| compound | space group | theory | formation energy relative to the convex hull [meV/atom] | mass per unit volume [g cm⁻³] |
|---|---|---|---|---|
| Li$_{2}$MgNiF$_{6}$ | #146 | r2SCAN+U | 13 | 3.52 |